Within PBEsol+DMFT, ZrPtNiZn in I-4m2 is found to have an electronic heat capacity coefficient of 7.144 mJ/(mol K²). Sr₃As₂ in P-3m1 was studied in r2SCAN+rVV10, where its vibrational entropy S_vib at T = 50 K equals 35.0 J/(mol K), its vibrational entropy S_vib at T = 100 K equals 90.5 J/(mol K), its vibrational entropy S_vib at T = 200 K equals 166.5 J/(mol K), its vibrational entropy S_vib at T = 298 K equals 214.0 J/(mol K), its vibrational entropy S_vib at T = 600 K equals 300.0 J/(mol K) and its vibrational entropy S_vib at T = 1000 K equals 363.5 J/(mol K). Within r2SCAN+rVV10, amorphous In39Sn39Ga22 oxide (remark: a learned potential made the glass) is found to have a S_vib at T = 300 K of 2.48 k_B per atom and a zero-point vibrational energy of 66.2 meV per atom. Ru3Zr2Si in P-3m1 was studied in PET-OMAD-S (machine-learned potential), where its directionally averaged linear coefficient of thermal expansion (CTE) at 300 K equals 7.345 ppm/K, its overall Grueneisen parameter (T = 300 K) equals 1.859, its constant-pressure heat capacity at 300 K equals 139.80 J/(mol K) and its S_298.15 equals 168.18 J/(mol K). Within DFT-r2SCAN, NiPtSi in Pnma is found to have a distance to the convex hull of 63 meV per atom, a cohesive energy of 5.59 eV per atom, a Fermi-level density of states of 0.54 per eV per atom, a γ_band of 3.78 mJ/(mol K²), a crystal density of 11.25 g/cm3 and a formation energy per atom including spin-orbit coupling of -0.577 eV per atom. Within r2SCAN+rVV10, Tl₅Se₂I in I4/mcm is found to have a heat capacity at constant volume (50 K) of 154.4 J/(mol K), a heat capacity at constant volume (100 K) of 185.6 J/(mol K), a heat capacity at constant volume (200 K) of 196.0 J/(mol K), a heat capacity at constant volume (298 K) of 197.6 J/(mol K), a heat capacity at constant volume (600 K) of 199.2 J/(mol K) and a heat capacity at constant volume (1000 K) of 199.2 J/(mol K). W₂V₂SSe₇ in P3m1 was studied in PBEsol+DMFT, where its electronic heat capacity coefficient equals 30.35 mJ/(mol K²). Y₅Fe₂Au in I4/mcm was studied in DFT-r2SCAN, where its distance to the convex hull equals 85 meV per atom, its cohesive energy equals 4.36 eV per atom, its Fermi-level density of states equals 0.76 per eV per atom, its γ_band equals 14.32 mJ/(mol K²), its crystal density equals 6.32 g/cm3 and its formation energy per atom including spin-orbit coupling equals -0.200 eV per atom. Within DFT-r2SCAN, amorphous Ni₅₂Nb₁₉Si₂₉ (at.%) (remark: a learned potential made the glass) is found to have a S_vib at T = 300 K of 3.31 k_B per atom and a zero-point vibrational energy of 41.7 meV per atom. Within DFT-r2SCAN, MgSnO₃ in R32 is found to have a lowest Γ-point phonon frequency excluding acoustic modes (imaginary reported as negative) of 202.7 cm^-1, a directionally averaged linear coefficient of thermal expansion (CTE) at 300 K of 6.839 ppm/K, an overall Grueneisen parameter (T = 300 K) of 1.264, a constant-pressure heat capacity at 300 K of 93.45 J/(mol K) and a S_298.15 of 79.55 J/(mol K). Fe₂CuAl in F-43m was studied in DFT-r2SCAN, where its distance to the convex hull equals 81 meV per atom, its cohesive energy equals 4.31 eV per atom, its Fermi-level density of states equals 0.47 per eV per atom, its γ_band equals 4.40 mJ/(mol K²) and its crystal density equals 6.89 g/cm3. Within PBEsol+DMFT, Ti₃GaN₂ in P6₃/mmc is found to have an electronic heat capacity coefficient of 12.684 mJ/(mol K²). Co₅Zn₂AlB₂ in P4/mbm was studied in DFT-r2SCAN, where its distance to the convex hull equals 104 meV per atom, its cohesive energy equals 4.40 eV per atom, its Fermi-level density of states equals 0.38 per eV per atom, its γ_band equals 9.1 mJ/(mol K²) and its crystal density equals 7.81 g/cm3. Ca₂Ir₄SnGe₃ in P-4m2 was studied in DFT-r2SCAN, where its distance to the convex hull equals 47 meV per atom, its cohesive energy equals 5.39 eV per atom, its Fermi-level density of states equals 0.40 per eV per atom, its γ_band equals 9.5 mJ/(mol K²), its crystal density equals 10.51 g/cm3 and its formation energy per atom including spin-orbit coupling equals -0.619 eV per atom. WMo₃ in R-3m was studied in DFT-r2SCAN, where its vibrational entropy S_vib at T = 50 K equals 5.6 J/(mol K), its vibrational entropy S_vib at T = 100 K equals 30.8 J/(mol K), its vibrational entropy S_vib at T = 200 K equals 81.2 J/(mol K), its vibrational entropy S_vib at T = 298 K equals 116.8 J/(mol K), its vibrational entropy S_vib at T = 600 K equals 184.0 J/(mol K) and its vibrational entropy S_vib at T = 1000 K equals 234.4 J/(mol K). Zr₂Se₃S₃ in Pm was studied in a learned potential, harmonic, at constant volume, without any electrons' part, on a structure that the potential relaxed and DFT didn't, where its harmonic phonon heat capacity at 298 K calculated with a machine-learned potential equals 181.6 J/(mol K). Within PBEsol+DMFT, InSnCrH6 in P-6m2 is found to have an electronic heat capacity coefficient of 62.028 mJ/(mol K²). amorphous (B₂O₃)₀.₅₂₇(CaO)₀.₄₇₃ was studied in r2SCAN+rVV10 (remark: a learned potential made the glass), where its S_vib at T = 300 K equals 1.76 k_B per atom and its zero-point vibrational energy equals 111 meV per atom. Within r2SCAN+rVV10, Mg(BF₄)₂ in C2/m is found to have a vibrational entropy S_vib at T = 50 K of 24 J/(mol K), a vibrational entropy S_vib at T = 100 K of 67 J/(mol K), a vibrational entropy S_vib at T = 200 K of 147 J/(mol K), a vibrational entropy S_vib at T = 298 K of 213 J/(mol K), a vibrational entropy S_vib at T = 600 K of 363 J/(mol K) and a vibrational entropy S_vib at T = 1000 K of 491 J/(mol K). Within PBEsol+DMFT, NbIr₂Al in Fm-3m is found to have an electronic heat capacity coefficient of 15.284 mJ/(mol K²). Sr₂Ca₃Ga₅Si₅ in P-6m2 was studied in DFT-r2SCAN, where its distance to the convex hull equals 2 meV per atom, its cohesive energy equals 3.70 eV per atom, its Fermi-level density of states equals 0.40 per eV per atom, its γ_band equals 14.2 mJ/(mol K²) and its crystal density equals 3.87 g/cm3. Ni2PdAl3 in P4/mmm was studied in DFT-r2SCAN, where its distance to the convex hull equals 22 meV per atom, its cohesive energy equals 4.77 eV per atom, its Fermi-level density of states equals 0.35 per eV per atom, its γ_band equals 5.04 mJ/(mol K²) and its crystal density equals 6.71 g/cm3. Within DFT-r2SCAN, MgTi₂S₄ in C2 is found to have a distance to the convex hull of 72 meV per atom, a cohesive energy of 4.85 eV per atom, a Fermi-level density of states of 0.22 per eV per atom, a γ_band of 3.57 mJ/(mol K²) and a crystal density of 3.22 g/cm3. SrNi₂Zn₂ in Fddd was studied in DFT-r2SCAN, where its distance to the convex hull equals 85 meV per atom, its cohesive energy equals 2.95 eV per atom, its Fermi-level density of states equals 0.44 per eV per atom, its γ_band equals 5.15 mJ/(mol K²) and its crystal density equals 6.18 g/cm3.